Simulation summary

r²SCAN predicts that cubic Cs2RbCrH6 (space group Fm-3m) has a net magnetisation per formula unit of 0.00 μ_B.

r²SCAN+rVV10 gives CuTe (space group P63/mmc) a net magnetisation per formula unit of 0.00 μ_B.

r²SCAN gives cubic CoNiBe2 (space group Fm-3m) a net magnetisation per formula unit of 0.00 μ_B.

r²SCAN predicts that hexagonal Ga2SeS (space group P63mc) has a net magnetisation per formula unit of 0.00 μ_B.

r²SCAN+rVV10 predicts that Sc2Zr5S13 (space group P-1) has a net magnetisation per formula unit of 0.00 μ_B.

r²SCAN gives orthorhombic Mn2Fe10CoNi (space group Amm2) (remark: another spin order may be lower) a net magnetisation per formula unit of 34.19 μ_B.

PBEsol predicts that NaCl-type HgPo has a net magnetisation per formula unit of 0.00 μ_B.

r²SCAN gives V3Re4Si (space group Im-3m) a net magnetisation per formula unit of 0.00 μ_B.